Calculated properties

compound	space group	method	result
orthorhombic molybdenum iridium boride (Mo2IrB2)	Immm	r²SCAN	zz component of the Mo electric-field-gradient tensor in its principal axis system -1.60 ×10²¹ V/m²; Mo quadrupolar coupling magnitude 0.854 MHz; highest zero-field quadrupole resonance frequency of the Mo nuclei 0.256 MHz; zz component of the B electric-field-gradient tensor in its principal axis system -0.43 ×10²¹ V/m²
monoclinic BaPdAuBi2 intermetallic	P21/m	r2SCAN+rVV10	zz component of the Ba electric-field-gradient tensor in its principal axis system 1.93 ×10²¹ V/m²; asymmetry parameter of the electric field gradient at Ba 0.83; Ba quadrupolar coupling magnitude 11.0 MHz; highest zero-field quadrupole resonance frequency of the Ba nuclei 6.09 MHz; zz component of the Pd electric-field-gradient tensor in its principal axis system -1.13 ×10²¹ V/m²; asymmetry parameter of the electric field gradient at Pd 0.34
LaAgBi2	P4/nmm	r2SCAN+rVV10	zz component of the La electric-field-gradient tensor in its principal axis system 2.45 ×10²¹ V/m²; asymmetry parameter of the electric field gradient at La 0.00; La quadrupolar coupling magnitude 12.2 MHz; highest zero-field quadrupole resonance frequency of the La nuclei 2.62 MHz; zz component of the Ag electric-field-gradient tensor in its principal axis system -0.35 ×10²¹ V/m²; asymmetry parameter of the electric field gradient at Ag 0.00
trigonal barium aluminum molybdenum oxide (Ba3Al2MoO8)	P-3m1	r2SCAN+U	zz component of the Al electric-field-gradient tensor in its principal axis system -3.31 ×10²¹ V/m²; asymmetry parameter of the electric field gradient at Al 0.00; Al quadrupolar coupling magnitude 11.7 MHz; highest zero-field quadrupole resonance frequency of the Al nuclei 3.52 MHz; zz component of the Mo electric-field-gradient tensor in its principal axis system 15.3 ×10²¹ V/m²; asymmetry parameter of the electric field gradient at Mo 0.08
tetragonal CaIrNP	P4/nmm	r²SCAN	zz component of the N electric-field-gradient tensor in its principal axis system 0.90 ×10²¹ V/m²; asymmetry parameter of the electric field gradient at N 0.00; N quadrupolar coupling magnitude 0.447 MHz; highest zero-field quadrupole resonance frequency of the N nuclei 0.335 MHz
Ba2AuGe3	P-6m2	r²SCAN	zz component of the Ba electric-field-gradient tensor in its principal axis system -4.92 ×10²¹ V/m²; asymmetry parameter of the electric field gradient at Ba 0.00; Ba quadrupolar coupling magnitude 28.1 MHz; highest zero-field quadrupole resonance frequency of the Ba nuclei 14.0 MHz
orthorhombic Sr3In2Bi4 intermetallic	Pnnm	r2SCAN+rVV10	zz component of the In electric-field-gradient tensor in its principal axis system -5.06 ×10²¹ V/m²; asymmetry parameter of the electric field gradient at In 0.58; In quadrupolar coupling magnitude 94.5 MHz; highest zero-field quadrupole resonance frequency of the In nuclei 15.3 MHz
monoclinic ordered ZnGa1.5Al3.5	P2/m	r²SCAN	zz component of the Zn electric-field-gradient tensor in its principal axis system -2.37 ×10²¹ V/m²; asymmetry parameter of the electric field gradient at Zn 0.09; Zn quadrupolar coupling magnitude 6.98 MHz; highest zero-field quadrupole resonance frequency of the Zn nuclei 2.09 MHz
tetragonal SrCu4Al4 intermetallic	I4/m	r²SCAN	zz component of the Sr electric-field-gradient tensor in its principal axis system 6.32 ×10²¹ V/m²; asymmetry parameter of the electric field gradient at Sr 0.00; Sr quadrupolar coupling magnitude 46.6 MHz; highest zero-field quadrupole resonance frequency of the Sr nuclei 7.77 MHz; zz component of the Cu electric-field-gradient tensor in its principal axis system 4.96 ×10²¹ V/m²; asymmetry parameter of the electric field gradient at Cu 0.07
orthorhombic ZrPtZn2 intermetallic	Cmcm	r²SCAN	zz component of the Zr electric-field-gradient tensor in its principal axis system 7.19 ×10²¹ V/m²; asymmetry parameter of the electric field gradient at Zr 0.56; Zr quadrupolar coupling magnitude 30.6 MHz; highest zero-field quadrupole resonance frequency of the Zr nuclei 8.71 MHz; zz component of the Zn electric-field-gradient tensor in its principal axis system 2.83 ×10²¹ V/m²; asymmetry parameter of the electric field gradient at Zn 0.73
tetragonal trivanadium silicide	I-42m	r²SCAN	zz component of the Si electric-field-gradient tensor in its principal axis system 2.89 ×10²¹ V/m²; asymmetry parameter of the electric field gradient at Si 0.30
rhombohedral sodium cyanate	R3m	r²SCAN	zz component of the Na electric-field-gradient tensor in its principal axis system 0.37 ×10²¹ V/m²; asymmetry parameter of the electric field gradient at Na 0.00; Na quadrupolar coupling magnitude 0.932 MHz; highest zero-field quadrupole resonance frequency of the Na nuclei 0.466 MHz; zz component of the C electric-field-gradient tensor in its principal axis system -3.03 ×10²¹ V/m²; asymmetry parameter of the electric field gradient at C 0.00
rutile niobium(IV) oxide	P42/mnm	r²SCAN	zz component of the Nb electric-field-gradient tensor in its principal axis system -3.40 ×10²¹ V/m²; asymmetry parameter of the electric field gradient at Nb 0.60; Nb quadrupolar coupling magnitude 26.3 MHz; highest zero-field quadrupole resonance frequency of the Nb nuclei 4.25 MHz; zz component of the O electric-field-gradient tensor in its principal axis system -1.32 ×10²¹ V/m²; asymmetry parameter of the electric field gradient at O 0.76
Li2PuN2	P-3m1	r²SCAN	zz component of the Li electric-field-gradient tensor in its principal axis system -0.09 ×10²¹ V/m²; asymmetry parameter of the electric field gradient at Li 0.09; Li quadrupolar coupling magnitude 0.087 MHz; highest zero-field quadrupole resonance frequency of the Li nuclei 0.043 MHz; zz component of the N electric-field-gradient tensor in its principal axis system 0.43 ×10²¹ V/m²; asymmetry parameter of the electric field gradient at N 0.57
La5Ru3Zn2	I213	r²SCAN	zz component of the Ru electric-field-gradient tensor in its principal axis system -16.2 ×10²¹ V/m²; asymmetry parameter of the electric field gradient at Ru 0.60; Ru quadrupolar coupling magnitude 180 MHz; highest zero-field quadrupole resonance frequency of the Ru nuclei 50.8 MHz; zz component of the Zn electric-field-gradient tensor in its principal axis system 8.10 ×10²¹ V/m²; asymmetry parameter of the electric field gradient at Zn 0.00
Mg5Pt6Ga	Immm	r²SCAN	zz component of the Ga electric-field-gradient tensor in its principal axis system -1.19 ×10²¹ V/m²; asymmetry parameter of the electric field gradient at Ga 0.50; Ga quadrupolar coupling magnitude 4.94 MHz; highest zero-field quadrupole resonance frequency of the Ga nuclei 2.57 MHz
cubic LaCu12Be intermetallic	Fm-3c	r²SCAN	zz component of the La electric-field-gradient tensor in its principal axis system 0.00 ×10²¹ V/m²; zz component of the Cu electric-field-gradient tensor in its principal axis system -1.55 ×10²¹ V/m²; asymmetry parameter of the electric field gradient at Cu 0.25; Cu quadrupolar coupling magnitude 8.23 MHz; highest zero-field quadrupole resonance frequency of the Cu nuclei 4.16 MHz; zz component of the Be electric-field-gradient tensor in its principal axis system 0.00 ×10²¹ V/m²
trigonal mercury gallium protactinium bromide (HgGaPaBr6)	P-31c	r2SCAN+rVV10	zz component of the Br electric-field-gradient tensor in its principal axis system -7.29 ×10²¹ V/m²; asymmetry parameter of the electric field gradient at Br 0.80; Br quadrupolar coupling magnitude 54.4 MHz; highest zero-field quadrupole resonance frequency of the Br nuclei 30.0 MHz
tetragonal B2Ru2Si	I4/mmm	r²SCAN	zz component of the B electric-field-gradient tensor in its principal axis system -1.21 ×10²¹ V/m²; asymmetry parameter of the electric field gradient at B 0.00; B quadrupolar coupling magnitude 1.19 MHz; highest zero-field quadrupole resonance frequency of the B nuclei 0.595 MHz
monoclinic AlNaO8Se2	C2/m	r²SCAN	zz component of the Na electric-field-gradient tensor in its principal axis system -0.89 ×10²¹ V/m²; asymmetry parameter of the electric field gradient at Na 0.73; Na quadrupolar coupling magnitude 2.24 MHz; highest zero-field quadrupole resonance frequency of the Na nuclei 1.22 MHz; zz component of the Al electric-field-gradient tensor in its principal axis system -0.94 ×10²¹ V/m²; asymmetry parameter of the electric field gradient at Al 0.55
TlCaMnCl6	P-3	r2SCAN+U+rVV10	zz component of the Ca electric-field-gradient tensor in its principal axis system 0.87 ×10²¹ V/m²; asymmetry parameter of the electric field gradient at Ca 0.00; Ca quadrupolar coupling magnitude 0.854 MHz; highest zero-field quadrupole resonance frequency of the Ca nuclei 0.183 MHz; zz component of the Mn electric-field-gradient tensor in its principal axis system 2.30 ×10²¹ V/m²; asymmetry parameter of the electric field gradient at Mn 0.00
NbFeB4	P6/mmm	r²SCAN	zz component of the B electric-field-gradient tensor in its principal axis system 0.53 ×10²¹ V/m²; asymmetry parameter of the electric field gradient at B 0.06; B quadrupolar coupling magnitude 0.515 MHz; highest zero-field quadrupole resonance frequency of the B nuclei 0.258 MHz
tetragonal Ca6O2Sb3	I4/mmm	r2SCAN+rVV10	zz component of the O electric-field-gradient tensor in its principal axis system -0.83 ×10²¹ V/m²; asymmetry parameter of the electric field gradient at O 0.00; O quadrupolar coupling magnitude 0.516 MHz; highest zero-field quadrupole resonance frequency of the O nuclei 0.155 MHz
orthorhombic copper magnesium oxide (CuMg3O4)	Cmmm	r2SCAN+U	zz component of the Cu electric-field-gradient tensor in its principal axis system 22.7 ×10²¹ V/m²; asymmetry parameter of the electric field gradient at Cu 0.10; Cu quadrupolar coupling magnitude 121 MHz; highest zero-field quadrupole resonance frequency of the Cu nuclei 60.5 MHz
NaBaIrF6	P312	r²SCAN	zz component of the Na electric-field-gradient tensor in its principal axis system 0.50 ×10²¹ V/m²; asymmetry parameter of the electric field gradient at Na 0.00; Na quadrupolar coupling magnitude 1.25 MHz; highest zero-field quadrupole resonance frequency of the Na nuclei 0.625 MHz; zz component of the Ba electric-field-gradient tensor in its principal axis system -7.14 ×10²¹ V/m²; asymmetry parameter of the electric field gradient at Ba 0.00
triclinic C4H8Br2CdO4Pb2	P-1	r2SCAN+rVV10	zz component of the Cd electric-field-gradient tensor in its principal axis system -4.59 ×10²¹ V/m²; asymmetry parameter of the electric field gradient at Cd 0.31
LaAuGa3	Cmcm	r²SCAN	zz component of the La electric-field-gradient tensor in its principal axis system 6.76 ×10²¹ V/m²; asymmetry parameter of the electric field gradient at La 0.06; La quadrupolar coupling magnitude 33.7 MHz; highest zero-field quadrupole resonance frequency of the La nuclei 7.21 MHz
rhombohedral sodium strontium indium iodide (NaSr2InI6)	R3	r2SCAN+rVV10	zz component of the Na electric-field-gradient tensor in its principal axis system 0.052 ×10²¹ V/m²; asymmetry parameter of the electric field gradient at Na 0.00; Na quadrupolar coupling magnitude 0.130 MHz; highest zero-field quadrupole resonance frequency of the Na nuclei 0.065 MHz; zz component of the In electric-field-gradient tensor in its principal axis system 1.07 ×10²¹ V/m²; asymmetry parameter of the electric field gradient at In 0.00
monoclinic IrZn8Ga2 intermetallic	C2/m	r²SCAN	zz component of the Ga electric-field-gradient tensor in its principal axis system -8.66 ×10²¹ V/m²; asymmetry parameter of the electric field gradient at Ga 0.64; Ga quadrupolar coupling magnitude 35.8 MHz; highest zero-field quadrupole resonance frequency of the Ga nuclei 19.1 MHz
hexagonal scandium copper gold carbide (Sc4CuAuC2)	P-6m2	r²SCAN	zz component of the Cu electric-field-gradient tensor in its principal axis system 2.87 ×10²¹ V/m²; asymmetry parameter of the electric field gradient at Cu 0.00; Cu quadrupolar coupling magnitude 15.3 MHz; highest zero-field quadrupole resonance frequency of the Cu nuclei 7.63 MHz; zz component of the C electric-field-gradient tensor in its principal axis system 0.69 ×10²¹ V/m²; asymmetry parameter of the electric field gradient at C 0.00
TlGdAgTe3	Cmcm	r2SCAN+rVV10	zz component of the Tl electric-field-gradient tensor in its principal axis system -3.33 ×10²¹ V/m²; asymmetry parameter of the electric field gradient at Tl 0.54; zz component of the Ag electric-field-gradient tensor in its principal axis system -3.94 ×10²¹ V/m²; asymmetry parameter of the electric field gradient at Ag 0.75; zz component of the Gd electric-field-gradient tensor in its principal axis system 5.59 ×10²¹ V/m²; asymmetry parameter of the electric field gradient at Gd 0.58
ZrPd3In2	P-3m1	r²SCAN	zz component of the Zr electric-field-gradient tensor in its principal axis system 0.84 ×10²¹ V/m²; asymmetry parameter of the electric field gradient at Zr 0.00; Zr quadrupolar coupling magnitude 3.56 MHz; highest zero-field quadrupole resonance frequency of the Zr nuclei 1.07 MHz